Mn₂Ti₃W [P4/mmm]
functional: r2SCAN
compression modulus: 105 GPa

BiFeNaNbO₆ [R3]
functional: r2SCAN+U, with HSE06's ε∞
highest Γ-point phonon frequency including LO–TO splitting: 834 cm^-1

boric oxide (B₂O₃) [P2₁2₁2₁]
functional: r2SCAN
average Bader charge of B: 2.44 e
average Bader charge of O: -1.63 e

In2BiSe [R-3m]
functional: PBEsol
average volume per atom: 27.1 Å^3/atom

AgVSe2 [Pbcm]
functional: r2SCAN
silver electric field gradient (V_zz): -17.6 ×10²¹ V/m²
EFG asymmetry (Ag): 0.02
vanadium electric field gradient (V_zz): 3.23 ×10²¹ V/m²
EFG asymmetry (V): 0.97
V quadrupolar coupling constant C_Q (absolute value): 4.06 MHz
highest V NQR frequency: 0.781 MHz

Ni2Cu3 [R-3m]
functional: MACE-MPA-0 (machine-learned potential)
E_f: 0.01 eV/atom

Au₂CaScSi₂ [P-6m2]
functional: r2SCAN
EFG asymmetry (Si): 0.00

BaBi₄Cs₄Sr₃ [I-42m], -0.8% isotropic strain within the (001) plane
functional: PBEsol
remark: without LO-TO splitting
highest Γ-point phonon frequency: 133 cm^-1

CaIr2Ga5 [Immm]
functional: r2SCAN
width of the hyperbolic region: 0.00 eV
mean imaginary part of the interband dielectric function from 800 to 2500 nm: 36

Ag₂Rb₂Te₄V [C222]
functional: HSE06
calculated band gap E_g: 0.73 eV

Ba₃F₁₆Mg₄Sr [Cm], temp. 300 K
functional: r2SCAN
median heat-carrier MFP: 8.9 nm
median v_g of heat-carrying phonons: 2.4 km s⁻¹
median relaxation time of heat-carrying phonons: 3.1 ps

Ga₅Pd₂Y₄ [P2/m]
functional: r2SCAN
number of electrons in occupied 4p states per Ga atom: 2.2
occupied Ga 4p band center relative to the Fermi level: -2.42 eV